Calculated properties

CrSe2 (Cmcm); r2SCAN-L; total magnetic moment 0.00 μB/formula unit
yttrium iron garnet (YIG); PBEsol; total magnetic moment 17.0 μB/formula unit
Ag2Cu2O2(SeO3) (P21/m); r2SCAN+rVV10; total magnetic moment 0.00 μB/formula unit
KHfTe2 (#166); r2SCAN; total magnetic moment 0.00 μB/formula unit
La2MnC2 (#12); r2SCAN; total magnetic moment 0.00 μB/formula unit
K2WTcO6 (P4/mmm); r2SCAN; total magnetic moment 0.00 μB/formula unit
Tl2Ba3I8 (#1); r2SCAN+rVV10; total magnetic moment 0.00 μB/formula unit
HFeS2 (Pnnm); TPSS (remark: another spin order may be lower); total magnetic moment 0.87 μB/formula unit